First-principles data

crystal  symmetry  theory  result
In8Sb  I4/mmm  DFT (r2SCAN)  density of states at the Fermi energy including spin-orbit interaction 0.46 per eV per atom
RuIr2Cu intermetallic  P4/mmm, tetragonal  DFT (r2SCAN)  density of states at the Fermi energy including spin-orbit interaction 0.84 per eV per atom; spin-orbit-corrected cohesive energy E_coh 5.67 eV atom⁻¹
Au2AgSn  Pmmn  DFT (r2SCAN)  density of states at the Fermi energy including spin-orbit interaction 0.27 per eV per atom
magnesium platinum arsenide (MgPtAs)  F-43m, cubic  DFT (r2SCAN)  density of states at the Fermi energy including spin-orbit interaction 0.41 per eV per atom
Ca3PdPt8  R-3m  DFT (r2SCAN)  density of states at the Fermi energy including spin-orbit interaction 0.62 per eV per atom
AlB2-type UB2  -  DFT (r2SCAN)  density of states at the Fermi energy including spin-orbit interaction 0.96 per eV per atom
LaPdAu11  C2/m  DFT (r2SCAN)  density of states at the Fermi energy including spin-orbit interaction 0.29 per eV per atom
Sc12Ni5Sn intermetallic  Immm, orthorhombic  DFT (r2SCAN)  density of states at the Fermi energy including spin-orbit interaction 0.89 per eV per atom